K1 S2 Tb1 in R-3m, Mg substitutional on Tb, in the growth limit that most favours this defect by r²SCAN+rVV10 with HSE06 band edges => E_form (E_F at midgap) 0.24 eV
Al1 Cu1 in Cmcm by DFT (r2SCAN) => resistivity temperature coefficient α at 300 K 0.37 % per K, electrical resistivity at 77 K 0.80 μΩ·cm, 8 nm wire resistivity at 300 K along the best of three axes 13 μΩ·cm, current-weighted electron mean free path at 300 K 19 nm, Drude relaxation time at 300 K 14 fs, electronic part of the thermal conductivity at 300 K derived from the electrical resistivity via the W–F law 140 W m-1 K-1
Cs3Re2SF10 in I4/mmm by DFT (r2SCAN) => elastic stiffness constant C11 22.7 GPa, elastic stiffness constant C12 9.4 GPa, elastic stiffness constant C13 15.8 GPa, elastic stiffness constant C33 52.2 GPa, elastic stiffness constant C44 5.1 GPa, elastic stiffness constant C66 3.9 GPa
Ag2 Mg8 Ru1 in C2/m by DFT (r2SCAN) => worst-axis ρ_0λ 28.4 ×10⁻¹⁶ Ω m²
silicon carbide (SiC) in P63mc, T/K = 300 by DFT (r2SCAN) => median MFP of heat-carrying phonons 510 nm, median v_g (heat carriers) 6.8 km s⁻¹, median relaxation time of heat-carrying phonons 50 ps
Fe1 Ga1 Mn1 Ni1 in F-43m by TM => formation energy per atom -0.3 eV atom⁻¹
La1 Ni2 Zn3 in P6/mmm, (21-30) surface plane, treated as non-magnetic by DFT (r2SCAN) => E_surf 1.3 J m-2
Cl4 F1 Pa1 in I4/m by r²SCAN+rVV10 => calculated density 3.91 g/cc, decomposition energy ΔE_d (compound minus competing phases) 23 meV/atom, E_coh 4.68 eV atom⁻¹
BaLaCrO4 in I4mm by hybrid DFT (HSE06) => calculated smallest direct band-gap energy E_g,dir 3.86 eV
Cr1 Pd5 Pt2 in Pbam by DFT (r2SCAN) => average Bader volume of Cr 10.0 Å3, average Bader volume of Pd 14.7 Å3, average Bader volume of Pt 17.5 Å3
C4H20Cl4CoN2O4 in P-1 by r²SCAN+U+rVV10 shifted to the HSE06 gap => refractive index n at 28° from [010] (λ = 589 nm) 1.61, n (λ = 589 nm, E at 26° to c) 1.63, n(589 nm) at 37° from the a axis 1.65
HfTa2SnSe8 in P2/m, sheet, 2 layers by rVV10 => average DOS within approximately ±0.2 eV of the Fermi level 0.206 states/eV per atom
Cu2 Ga4 Ni1 Sr1 in R-3m by DFT (r2SCAN) (remark: metallic, and in good metals electrons carry most of the heat) => Pugh ratio (K/G) 2.11, speed of longitudinal sound waves 4.40 km s⁻¹, transverse sound velocity 2.37 km s⁻¹, Debye sound velocity v_D 2.65 km s⁻¹, Debye temperature 305 K, glass limit of κ_lat 0.76 W m-1 K-1
Y5Mg4Al4 in I4/m by DFT (r2SCAN) => density of states at the Fermi energy 0.61 per eV per atom
BaBi2 in P21/m by DFT (PBEsol) => average DOS within approximately ±0.2 eV of the Fermi level 0.264 states/eV per atom, polycrystalline shear modulus in the Voigt-Reuss-Hill approximation 18.30 GPa, E_VRH 45.76 GPa, Hill-averaged Poisson ratio 0.250, longitudinal sound speed in the polycrystalline material 2.533 km s⁻¹, S-wave velocity of the polycrystalline material 1.462 km s⁻¹
Tl2ScNb6Cl18 in R-3 by DFT (r2SCAN) => VBM offset between the two spin channels 0.65 eV, opposite-spin CBM relative to the overall CBM 0.10 eV